delafossite CuFeO2 (R-3m)
functional: G0W0@r2SCAN
splitting between majority- and minority-spin conduction band minima in r²SCAN-based G0W0: 0.00 eV
spin splitting ΔE_VBM (G₀W₀/r²SCAN): 0.00 eV